Computed values

PBEsol+DMFT run on tetragonal Nb₃Zn₂ (I4/mmm) finished: γ = 10.335 mJ/(mol K²)